Compound & Space group & Method & Remark & Magnetic moment per formula unit [μB] \\
\hline
Ag1 Ca1 La1 & Pnma & r2SCAN meta-GGA & - & 0.00 \\
Ni9ZnGa2 & P4/mmm & MS1 & - & 3.52 \\
AgAuS & Pbcm & r2SCAN+rVV10 & - & 0.00 \\
B4 Ca1 Ta1 & P6/mmm & GGA-PBE & - & 0.00 \\
AsPO5 & P212121 & r2SCAN meta-GGA & - & 0.00 \\
BaSrO2 & R-3m & HSEsol & - & 0.00 \\
Co11 Pb5 & Pm-3m & r2SCAN meta-GGA & another spin order may be lower & 16.96 \\
Cl6 K2 Rb1 Ti1 & P1 & r2SCAN+U+rVV10 & - & 1.0 \\
Gd3 O1 Sc1 & Pm-3m & r2SCAN meta-GGA & - & 0.00 \\
Cl6 Cs1 Re1 & R-3 & r2SCAN+rVV10 & - & 2.0 \\
Ag1 Mg2 Na1 P1 & P4/nmm & r2SCAN+rVV10 & - & 0.00 \\
Cu1 Mg8 Mn7 O24 & P-1 & r2SCAN+U & - & 15.00 \\